First-principles data

RaMn(SO4)2 in C2/m
functional: r²SCAN+U
nearest neighbours (S–O): 1.45 Å
nearest neighbours (Mn–O): 2.11 Å
nearest neighbours (Ra–O): 2.83 Å

C<sub>6</sub>O<sub>10</sub>N<sub>10</sub>F<sub>2</sub> in P2<sub>1</sub>/c
functional: r²SCAN+rVV10
energy above hull: 909 meV/atom
cohesive energy: 4.48 eV/atom
density: 2.02 g/cm³

BaF<sub>2</sub>(111)/hexagonal MoS<sub>2</sub>(0001) heterojunction
functional: r²SCAN+rVV10 with HSE06 band edges
valence offset (film less substrate): -3.43 eV
conduction offset (film less substrate): 3.96 eV

YNbRh<sub>2</sub>Bi<sub>2</sub> in Pmn2<sub>1</sub>
functional: r²SCAN
strongest Raman line: 228 cm-1
strongest Raman line percent of area: 18
strongest Raman line efficiency: 4200 ×10⁻⁹ per cm per sr
total Raman efficiency: 23000 ×10⁻⁹ per cm per sr
mean electronic permittivity: 19.26